PBEsol+DMFT run on Mn2FeAl3 (P4/mmm) finished: largest lasting moment of a d shell in the paramagnet = 2.115 μB, largest instantaneous moment of a d shell = 2.660 μB
hybrid DFT (HSE06) run on C20H34N4O8 (P-1) finished: computed least direct gap = 4.88 eV, computed band gap with spin-orbit coupling = 4.87 eV